Q: What does DFT (r2SCAN) give for the (101) TiAu₄ surface (space group I4/m) (film 10.1 angstroms in thickness)?
A: The calculated band gap is 0.00 eV.

Task: estimate the DFT (r2SCAN) result for La₂Pd₆Si (space group Immm).
Answer: plasma frequency 2.65 eV, rms Fermi velocity 4.55 ×10⁵ m/s, resistivity times mean free path 36.5 ×10⁻¹⁶ Ω m², lowest plasma frequency 2.43 eV, highest plasma frequency 2.89 eV and resistivity times mean free path along best axis 27.0 ×10⁻¹⁶ Ω m²

Task: estimate the DFT (r2SCAN) result for LiNpO₂(PO₄) (space group P-1).
Answer: sizes of spin moments (with spin-orbit coupling, Np) 0.73 μB and net spin moment (with spin-orbit coupling) 0.93 μB per formula unit

Q: What does DFT (r2SCAN) give for Sc₃Ni₈Rh (space group R3m) (remark: metallic, and in good metals electrons carry most of the heat)?
A: The bulk over shear modulus is 2.09, the longitudinal sound speed is 6.02 km/s, the transverse sound speed is 3.25 km/s, the mean sound speed is 3.63 km/s, the Debye temperature is 460 K and the minimum lattice thermal conductivity is 1.3 W/(m K).

Task: estimate the PBEsol, with HSE06's band energies result for Zn2SnSiP4 (space group I-4).
Answer: acoustic phonons' share of the holes' resistance, to the nearest 5% 15 %, momentum relaxation time of holes 70 fs, hole mobility along c, where the crystal is tetragonal, trigonal or hexagonal 220 cm²/(V s), hole mobility from full matrix elements, along the best axis 230 cm²/(V s), size of the Seebeck coefficient with 10¹⁸ holes per cm³, by that model 430 μV/K and holes' density-of-states mass on HSE06's bands 0.67 mₑ

Q: What does r2SCAN+rVV10 and r2SCAN give for TlTbP₂Se₆ (space group P2₁)?
A: The elastic constant (C11) is 59.6 GPa, the elastic constant (C12) is 21.5 GPa, the elastic constant (C13) is 19.2 GPa, the elastic constant (C22) is 48.6 GPa, the elastic constant (C23) is 22.7 GPa and the elastic constant (C33) is 37.3 GPa.

Task: estimate the DFT (r2SCAN) result for monoclinic dysprosia (calculated at 300 K).
Answer: lattice thermal conductivity (a) 3.6 W/(m K), lattice thermal conductivity (b) 4.2 W/(m K) and lattice thermal conductivity (c) 3.4 W/(m K)

Q: What does r2SCAN+rVV10 give for Bi(HSeO₃)(SeO₃) (space group Cmc2₁)?
A: The electron mass within layers is 1.4 m_e, the electron density of states mass is 1.9 m_e, the effective density of conduction states at 300 K is 6.7e+19 per cm³, the distance to the next conduction band is 0.00 eV, the hole mass is 2.3 m_e and the hole mass within layers is 1.9 m_e.

Q: What does AM05 give for ScTaN2O (space group Pmc21)?
A: The volume is 11.9 Å³/atom.

Q: What does DFT (r2SCAN) give for Mg₂SSe (space group R-3m) (at 2.5 GPa)?
A: The lowest optical phonon at the zone centre (negative if imaginary) is 149.1 cm⁻¹, the mean lattice thermal conductivity at 300 K is 7.237 W/(m K), the lattice thermal conductivity across the c axis at 300 K is 7.100 W/(m K), the lattice thermal conductivity along the c axis at 300 K is 7.511 W/(m K) and the mean lattice thermal conductivity at 300 K with a single isotope of each element is 7.526 W/(m K).

Task: estimate the DFT (r2SCAN) result for Y3Ni2Cu9 (space group Immm).
Answer: spin polarisation of the current, negative for the minority spin 0.00 %, lowest plasma frequency of any direction 2.90 eV, highest plasma frequency of any direction 4.73 eV, resistivity times mean free path 16.3 10⁻¹⁶ Ω m², resistivity times mean free path, along the best axis 11.4 10⁻¹⁶ Ω m² and resistivity times mean free path, along the worst axis 23.1 10⁻¹⁶ Ω m²

Task: estimate the PBEsol+DMFT at 600 K with a fixed double counting, paramagnetic result for Zr₂V₃Bi (space group P6₃/mmc) (double counting: fixed, bands: pbesol, kelvin: 600).
Answer: paramagnet's gap by DMFT 0.0 eV, paramagnet's largest lasting local moment along one axis by DMFT 0.38 μB and largest instantaneous local moment along one axis by DMFT 1.97 μB

Task: estimate the r2SCAN+D3(BJ) result for PoTeSe4 (space group P2/m).
Answer: shortest distance from Po to its first shell of neighbours 2.874 Å and longest distance from Po to its first shell of neighbours 2.884 Å

Task: estimate the DFT (r2SCAN) result for Sc₄ZnC₂Bi (space group P-6m2).
Answer: states at the Fermi level per eV per atom of its element (Sc 3d) 0.62, states at the Fermi level per eV per atom of its element (Zn 3d) 0.008, states at the Fermi level per eV per atom of its element (C 2p) 0.035, states at the Fermi level per eV per atom of its element (Bi 6s) 0.014 and states at the Fermi level per eV per atom of its element (Bi 6p) 0.26

Task: estimate the DFT (r2SCAN) result for NbRuRhAu (space group Pmmm).
Answer: permittivity at 633 nm (ε1) 1.1 and permittivity at 633 nm (ε2) 44

Task: estimate the DFT (r2SCAN) result for La₂S₆O₂₁ (space group P-1).
Answer: elastic constant (C45) -4.0 GPa, elastic constant (C46) -4.7 GPa and elastic constant (C56) 3.0 GPa

Q: What does hybrid DFT (HSE06) give for Bi₂Si₃S₉ (space group P6₃/m)?
A: The energy of formation is -0.47 eV/atom.

Q: What does r2SCAN+SOC give for α-ZrI2 (space group P21/m) (remark: The undoped crystal's own electrons and holes change the coefficient by 10 μV/K or more up to 10¹⁸ per cm³ at 300 K, up to 10²⁰ at 600 K and up to 10²⁰ at 900 K, and the second set's often at heavier doping and lower temperature too. Those values, of which some even have their sign reversed, hang on the gap, and on giving electrons and holes the same relaxation time. r2SCAN usually makes a gap too narrow)?
A: The undoped Seebeck coefficient (best conducting, 300 K) is -355 μV/K, the undoped Seebeck coefficient (best conducting, 600 K) is -258 μV/K, the undoped Seebeck coefficient (best conducting, 900 K) is -193 μV/K, the undoped Seebeck coefficient (second, 300 K) is 243 μV/K, the undoped Seebeck coefficient (second, 600 K) is 173 μV/K and the undoped Seebeck coefficient (second, 900 K) is 135 μV/K.

Task: estimate the r2SCAN+rVV10 result for Bi2AlSe4Br (space group C2/m).
Answer: energy above hull 20 meV/atom, cohesive energy 3.32 eV/atom, density 6.70 g/cm³ and formation energy with spin-orbit coupling -0.613 eV/atom

Q: What does DFT (r2SCAN) give for Zr₃Ru₄Zn (space group P4/mmm)?
A: The resistivity times mean free path along worst axis is 17.1 ×10⁻¹⁶ Ω m².

Q: What does DFT (r2SCAN) give for Y₂Pd₄AuGe₃ (space group P-4m2)?
A: The resistivity times mean free path along worst axis is 24.2 ×10⁻¹⁶ Ω m².

Q: What does r2SCAN+rVV10 give for CoHfTe₂ (space group Cmce)?
A: The energy of formation is -0.59 eV/atom.

Task: estimate the DFT (r2SCAN) result for a neutral Co vacancy in YCoGe (space group Pnma) (Co-rich).
Answer: unrelaxed formation energy 0.77 eV and change of net moment 1.8 μB

Q: What does DFT (PBEsol) give for BaCuInSi2 (space group I-4m2) (on the lattice of BaCuAlSi2) (remark: without LO-TO splitting)?
A: The top optical phonon is 435 cm-1.